Computed values

tetragonal KCu$_2$S$_2$ [#84] / r2SCAN+rVV10 / cell volume V (Z = 2) 245.0 Å³
tetragonal Pd$_2$B [#140] / DFT-PBE / cell volume V 145.0 Å³ / number of atoms in the cell 12